Simulation summary

## monoclinic VLiO₃ (C2/m)
PBEsol, on the structure from r²SCAN+rVV10 results
optical dielectric constant ε∞ (PBEsol): 4.62

## NaLiW2N2F8 (P1)
PBEsol, on the structure from r²SCAN results
optical dielectric constant ε∞ (PBEsol): 2.76